Simulation summary

formula, symmetry, theory, remark, result
CsMgH3 (cesium magnesium hydride), R-3m, DFT (r2SCAN), -, unit cell volume (hexagonal axes) 748.3 Å³; number of formula units Z 9
CaZnO2 (calcium zinc oxide), P-4m2, r²SCAN+rVV10, -, unit cell volume 50.70 Å³; number of atoms in the cell 4; volume per atom 12.67 Å³
Hf15WC16 (hafnium tungsten carbide), Im-3m, DFT (r2SCAN), -, unit cell volume (64 atoms) 787.8 Å³
Mg2 Pb3 S3 Se2, R-3m, r²SCAN+SOC, -, unit cell volume (hexagonal axes) 721.9 Å³; number of atoms in the cell 30
Pd-Pt compound PdPt5, P-6m2, SevenNet-l3i5 (machine-learned potential), -, unit cell volume 94.36 Å³; number of formula units Z 1; volume per atom 15.73 Å³
Tm-V-Rh compound Tm2V5Rh3, Ibam, DFT (PBE), -, unit cell volume 702.8 Å³; number of formula units Z 4
trigonal barium disilicide, P-3m1, rMS-RPBEl, -, unit cell volume 77.18 Å³; number of formula units Z 1
Ge2N2O, Cmc21, DFT (PBE), -, unit cell volume 287.5 Å³; number of formula units Z 4; volume per atom 14.38 Å³
U-Ru-In compound URuIn5, P4/mmm, DFT (r2SCAN), not the ground state, unit cell volume (Z = 1) 162.1 Å³
C2 Si1 Zr1, R3m, rev-vdW-DF2, -, unit cell volume (hexagonal axes) 168.6 Å³; number of formula units Z 3
Be1 Mg4 O25 Si10, Ccc2, DFT (r2SCAN), -, unit cell volume 2211 Å³; number of formula units Z 4
O6 Rb1 Te1 V1, P1, DFT (r2SCAN), -, unit cell volume (Z = 8) 1016 Å³; volume per atom 14.11 Å³
La2 S1 Se2, R-3m, SCAN+rVV10, -, "unit cell volume (hexagonal axes, Z = 3) 476.5 Å³"
FeIrNi2, Fm-3m, DFT (PBE), doubtful, unit cell volume (16 atoms) 188.4 Å³; volume per atom 11.78 Å³
La-Y-Cd-In compound LaYCd2In2, P3m1, DFT (PBEsol), -, unit cell volume (6 atoms) 153.2 Å³
In3 Sb1 Se2, I4/mmm, r²SCAN+rVV10, -, unit cell volume (Z = 2) 308.2 Å³